DFT results

ScGaO<sub>3</sub> (P6<sub>3</sub>/mmc, No. 194) was studied in r2SCAN shifted to the HSE06 gap, where its refractive index at 589 nm (across c) equals 2.00 and its refractive index at 589 nm (along c) equals 1.95.
Within r2SCAN shifted to the HSE06 gap, MgBeSe<sub>2</sub> (Cm, No. 8) is found to have a refractive index at 589 nm (nearly perpendicular to the bc plane) of 2.30, a refractive index at 589 nm (along b) of 2.31 and a refractive index at 589 nm (at 6° from c) of 2.32.
Within r2SCAN+rVV10 shifted to the HSE06 gap, Ag2In2Te3S (C2) is found to have a refractive index at 589 nm (nearly perpendicular to the bc plane) of 3.30, a refractive index at 589 nm (along b) of 3.34 and a refractive index at 589 nm (at 6° from c) of 3.36.
CsBiSeS (R3m, No. 160) was studied in r2SCAN+rVV10 shifted to the HSE06 gap, where its refractive index at 589 nm (across c) equals 3.34 and its refractive index at 589 nm (along c) equals 3.02.
RbTlCu2Br4 (I222) was studied in r2SCAN+rVV10 shifted to the HSE06 gap, where its refractive index at 589 nm (along a) equals 2.05, its refractive index at 589 nm (along b) equals 2.02 and its refractive index at 589 nm (along c) equals 2.04.
Within r2SCAN shifted to the HSE06 gap, NaBaY(BO<sub>3</sub>)<sub>2</sub> (R-3, No. 148) is found to have a refractive index at 589 nm (across c) of 1.74 and a refractive index at 589 nm (along c) of 1.69.
C<sub>7</sub>H<sub>5</sub>N<sub>3</sub>O<sub>2</sub> (P-1, No. 2) was studied in r2SCAN+rVV10 shifted to the HSE06 gap, where its refractive index at 589 nm (at 32° from a) equals 1.50, its refractive index at 589 nm (at 36° from b) equals 1.93 and its refractive index at 589 nm (at 17° from c) equals 2.31.
KSbBr<sub>6</sub> (P4<sub>2</sub>/m, No. 84) was studied in r2SCAN+rVV10 shifted to the HSE06 gap, where its refractive index at 589 nm (across c) equals 2.21 and its refractive index at 589 nm (along c) equals 2.26.